Calculated properties

ZnAg2SiSe4 (Pc, no. 7) by PBEsol => mean distance from Se to its 4 nearest neighbours 2.490 Å